DFT results

Q: What does r²SCAN+rVV10 give for La<sub>4</sub>Sb<sub>2</sub>AsSe (space group P2/m, monoclinic)?
A: The σ<sub>abs</sub>/V for a small spherical nanoparticle in water at λ = 400–700 nm is 11 μm²/μm³ and the σ<sub>abs</sub>/V for a small spherical nanoparticle in water at λ = 700–1350 nm is 3.7 μm²/μm³.

Task: estimate the r2SCAN result for Sc<sub>6</sub>Ru<sub>2</sub>Al (space group Immm, orthorhombic).
Answer: σ<sub>abs</sub>/V for a small spherical nanoparticle in water at λ = 400–700 nm 16 μm²/μm³ and σ<sub>abs</sub>/V for a small spherical nanoparticle in water at λ = 700–1350 nm 4.6 μm²/μm³